DFT results

compound, space group, system, functional, formation energy with Fermi level at valence band top (charge +1) [eV]
K₈At₅Br₃, "R3̄m, rhombohedral", "missing astatine atom, position 9d, fractional coordinates 0.5, 0, 0.5, growth limit with the lowest E_form for this defect", r2SCAN+rVV10 with HSE06 band edges, -2.85